Simulation summary

formula & symmetry & functional & result \\
\hline
Ca3N2 & P63/mmc & MACE-MPA-0 (machine-learned potential) & cell volume V (Z = 2) 189.2 Å³; volume per atom 18.92 Å³ \\
La4SeS3 & Pm-3m & r²SCAN+D3(BJ)-ATM & cell volume V 207.8 Å³; number of formula units Z 1 \\
Ca2Mg2ZrSi3O12 & I41/acd & r2SCAN meta-GGA & cell volume V (160 atoms) 1702 Å³; volume per atom 10.64 Å³ \\
MnFe3 & Pmmn & SevenNet-0 (machine-learned potential) & cell volume V (8 atoms) 86.02 Å³; volume per atom 10.75 Å³ \\